1. HfGa (Pbcm): r²SCAN Hf 5d projected DOS at the Fermi level (states/eV per Hf atom) 0.61, Ga 4s projected DOS at the Fermi level (states/eV per Ga atom) 0.010, Ga 4p projected DOS at the Fermi level (states/eV per Ga atom) 0.15
2. Co4Cu3AgO12 (Im-3): r2SCAN+U Ag 4d projected DOS at the Fermi level (states/eV per Ag atom) 1.71, Cu 3d projected DOS at the Fermi level (states/eV per Cu atom) 0.076, Co 3d projected DOS at the Fermi level (states/eV per Co atom) 0.36, O 2p projected DOS at the Fermi level (states/eV per O atom) 0.59
3. AuPt2Ca3 (P4/mmm): r²SCAN Ca 3d projected DOS at the Fermi level (states/eV per Ca atom) 0.27, Pt 5d projected DOS at the Fermi level (states/eV per Pt atom) 0.082, Au 5d projected DOS at the Fermi level (states/eV per Au atom) 0.030
4. MnV4Si3 (I4/mcm): r²SCAN V 3d projected DOS at the Fermi level (states/eV per V atom) 0.85, Mn 3d projected DOS at the Fermi level (states/eV per Mn atom) 0.52, Si 3p projected DOS at the Fermi level (states/eV per Si atom) 0.081
5. AlMnRu2 (P4/mmm): r²SCAN Ru 4d projected DOS at the Fermi level (states/eV per Ru atom) 0.72, Mn 3d projected DOS at the Fermi level (states/eV per Mn atom) 0.37, Al 3p projected DOS at the Fermi level (states/eV per Al atom) 0.11
6. Zn6Ir2Mg (R-3m): r²SCAN Ir 5d projected DOS at the Fermi level (states/eV per Ir atom) 0.50, Zn 3d projected DOS at the Fermi level (states/eV per Zn atom) 0.006
7. Al7Mg5O16 (P2/m): r²SCAN Al 3p projected DOS at the Fermi level (states/eV per Al atom) 0.004, O 2p projected DOS at the Fermi level (states/eV per O atom) 0.38
8. LaY3Te4 (Cmmm): r2SCAN+rVV10 La 5d projected DOS at the Fermi level (states/eV per La atom) 0.88, La 4f projected DOS at the Fermi level (states/eV per La atom) 0.26, Y 4d projected DOS at the Fermi level (states/eV per Y atom) 0.94, Te 5s projected DOS at the Fermi level (states/eV per Te atom) 0.008, Te 5p projected DOS at the Fermi level (states/eV per Te atom) 0.079